Computed values

Q: What does r2SCAN give for U2ReC2 [I4/mmm, no. 139]?
A: The density is 15.19 g/cm³, the cohesive energy is 6.92 eV/atom and the states at Fermi level is 1.07 per eV per atom.

Q: What does PBEsol give for PaRh2Cu [P4/mmm, no. 123]?
A: The energy of formation is -0.70 eV per atom.